First-principles data

Calculations on YI3 in R-3 with r2SCAN+rVV10 yield a static dielectric constant ε0 of 6.7.
Calculations on Os3ThC in #221 with r²SCAN yield a total magnetic moment per atom of 0.00 Bohr magnetons per atom.